With r2SCAN+U, we obtain for cupromolybdite (Cu3Mo2O9) a crystal density of 4.50 g/cc and an energy relative to competing phases of 9 meV atom⁻¹.

With DFT (r2SCAN), we obtain for potassium silver manganese chloride (KAgMnCl6) (space group No. 149) a crystal density of 2.735 g/cc, an average nearest-neighbor distance of 2.433 Å, a unit-cell parameter a of 6.686 Å and an Ag-site bond length averaged over the 6 nearest neighbours of 2.717 Å.

Calculations on calcium cadmium oxide (CaCdO2) (space group No. 166) with DFT (r2SCAN) yield a crystal density of 5.75 g/cc, an energy relative to competing phases of 1 meV atom⁻¹ and a cohesive energy of the solid of 4.45 eV atom⁻¹.

Calculations on Fe9Co2 (space group C2/m) with DFT (r2SCAN) yield a crystal density of 8.11 g/cc, an energy relative to competing phases of 19 meV atom⁻¹, a cohesive energy of the solid of 4.76 eV atom⁻¹ and a DOS(EF) of 0.49 per eV per atom.

Calculations on barium tungsten oxide (Ba3W2O9) (space group No. 167) with DFT (r2SCAN) yield a crystal density of 7.35 g/cc, an energy relative to competing phases of -2 meV atom⁻¹ and a cohesive energy of the solid of 6.30 eV atom⁻¹.

Calculations on intermetallic WMoRhPt (space group No. 47) with DFT (r2SCAN) yield a crystal density of 16.07 g/cc, an average nearest-neighbor distance of 2.721 Å, a unit-cell parameter a of 3.845 Å, a unit-cell parameter b of 3.850 Å, a lattice constant c of 4.033 Å and a Rh-site bond length averaged over the 12 nearest neighbours of 2.765 Å.

Calculations on zinc aluminum selenide (Zn2Al2Se5) (space group No. 4) with DFT (r2SCAN) yield a crystal density of 4.45 g/cc, an energy relative to competing phases of 11 meV atom⁻¹ and a cohesive energy of the solid of 3.48 eV atom⁻¹.

With r2SCAN+rVV10, we obtain for amorphous Hf35Y34Zr31 oxynitride with 34% N (remark: a learned potential made the glass) a mass per unit volume of 6.847 g/cc, a Young modulus of 131.966 GPa, an average cation coordination of 5.910, a mean bond length of 2.202 Å and a per-atom formation energy of -3.014 eV atom⁻¹.